formula, symmetry, functional, remark, formation energy per atom [eV per atom], lab value
TaRuVN3, P3, vdW-DF-cx, doubtful: it includes the strain energy of another functional's geometry, -0.66, -
NaYCd2Te2Se2, R-3m, r2SCAN+rVV10, -, -1.18, -
WV3N4, No. 25, MACE-MPA-0 (machine-learned potential), -, -0.81, -
bromargyrite (AgBr), -, vdW-DF3-opt2, -, -0.31, formation enthalpy = -100.4 kJ/mol (298.15 K)
SiAsSe3, No. 148, r2SCAN+rVV10, -, -0.28, -
Ti2V11, No. 166, r2SCAN meta-GGA, -, 0.10, -
CaLa2Pd4As4, No. 47, r2SCAN meta-GGA, -, -1.12, -
Pd2Pt, No. 164, r2SCAN meta-GGA, -, -0.02, -